DFT (LDA) predicts that SrN<sub>2</sub> (I4/mmm, No. 139) has a unit cell volume of 84.96 Å³, a number of atoms in the cell of 6 and a volume per atom of 14.16 Å³.

r2SCAN+rVV10 predicts that BaMnGeS<sub>4</sub> (Fdd2, No. 43) has a volume of the unit cell of 5750 Å³ and a number of formula units Z of 32.

r2SCAN0 gives BaDy2CuO5 (Pnma) a unit-cell volume (36 atoms) of 484.2 Å³.

vdW-DF2 predicts that cubic Sc<sub>3</sub>In has a unit-cell volume of 95.93 Å³ and a number of formula units Z of 1.

rSCAN gives LaScTaNbO<sub>8</sub> (I-4, No. 82) a cell volume V of 298.1 Å³, a number of formula units Z of 2 and a volume per atom of 12.42 Å³.

SevenNet-0 (machine-learned potential) predicts that MgPt<sub>4</sub>Sn (F-43m, No. 216) has a cell volume (24 atoms) of 431.3 Å³.

DFT (r2SCAN) gives CsLiWO4 (I-4) a unit cell volume of 288.5 Å³ and a number of atoms in the cell of 14.

PET-OMat-S (machine-learned potential) gives MgZn<sub>2</sub>Se<sub>2</sub>Te (Imm2, No. 44) a cell volume V of 321.0 Å³, a number of formula units Z of 2 and a volume per atom of 26.75 Å³.

DFT (r2SCAN) predicts that MnFe<sub>3</sub>Ni<sub>6</sub> (P2<sub>1</sub>/m, No. 11) has a volume of the conventional unit cell (20 atoms) of 224.4 Å³.

DFT (r2SCAN) predicts that RbNa<sub>2</sub>LuF<sub>6</sub> (P4<sub>2</sub>, No. 77) has a cell volume V (Z = 4) of 619.2 Å³ and a volume per atom of 15.48 Å³.

PET-OMAD-S (machine-learned potential) gives MgCu<sub>2</sub>In<sub>2</sub>S<sub>5</sub> (P1, No. 1) a conventional cell volume of 422.9 Å³ and a number of atoms in the cell of 20.

DFT (LDA) gives CaTiPt2In (I-4m2) a cell volume V of 198.1 Å³, a number of atoms in the cell of 10 and a volume per atom of 19.81 Å³.

HSE06+D3 predicts that Kr (Im-3m, No. 229) (remark: doubtful: two programs disagree under rVV10) has a unit cell volume (2 atoms) of 110.7 Å³.

HISS predicts that Y<sub>4</sub>Hf<sub>3</sub>ZrSb<sub>4</sub> (C2/m, No. 12) has a cell volume of 598.9 Å³, a number of atoms in the cell of 24 and a volume per atom of 24.95 Å³.

r2SCAN+rVV10 predicts that La<sub>2</sub>CuSbS<sub>5</sub> (Ima2, No. 46) has a conventional cell volume (36 atoms) of 766.8 Å³.

r2SCAN+rVV10 predicts that C<sub>5</sub>H<sub>7</sub>N<sub>3</sub>O<sub>3</sub> (P2<sub>1</sub>/c, No. 14) has a cell volume V (Z = 4) of 641.5 Å³.

DFT (r2SCAN) predicts that Sc2Rh4Ag2B (I4/mmm) has a unit cell volume (Z = 2) of 267.3 Å³ and a volume per atom of 14.85 Å³.

r2SCAN+U gives SrMnOF4 (P21/m) a unit-cell volume (Z = 2) of 170.9 Å³.

SevenNet-l3i5 (machine-learned potential) gives TaHg<sub>5</sub> (P4/mmm, No. 123) (remark: doubtful: it relaxed to a cell whose proportions differ from the given one's by over 8%) a cell volume (6 atoms) of 145.6 Å³.

r2SCAN+rVV10 predicts that PtTeCl<sub>2</sub> (P2<sub>1</sub>/m, No. 11) has a volume of the conventional unit cell (Z = 2) of 202.2 Å³.

PET-OMat-S (machine-learned potential) gives CoCu (Pmmn, No. 59) a cell volume (4 atoms) of 45.34 Å³ and a volume per atom of 11.33 Å³.

HSEsol predicts that Hf<sub>5</sub>BN<sub>4</sub> (I4/m, No. 87) has a cell volume (Z = 2) of 235.7 Å³.

DFT (PBEsol) predicts that Ca<sub>4</sub>TeSe<sub>3</sub> (Pm-3m, No. 221) has a conventional cell volume (8 atoms) of 215.5 Å³ and a volume per atom of 26.94 Å³.

MS2 gives CeAl<sub>2</sub> (Fd-3m, No. 227) a unit cell volume of 500.2 Å³ and a number of formula units Z of 8.